* La₃Sb₂S [No. 70], 121Sb nuclear gamma resonance (NGR) spectrum: r2SCAN+rVV10 average isomer shift relative to InSb 1.09 mm/s
* MnCo₃Sb₁₂ [No. 148], 121Sb nuclear gamma resonance (NGR) spectrum: DFT-r2SCAN average isomer shift relative to InSb -0.79 mm/s
* Sr2AgAu3Sb4 [P-4m2], 121Sb Mössbauer spectrum: r2SCAN+rVV10 average isomer shift relative to InSb -0.67 mm/s
* AgAuSb4 [P21/c], 121Sb Mössbauer spectrum: r2SCAN+rVV10 average isomer shift relative to InSb -2.09 mm/s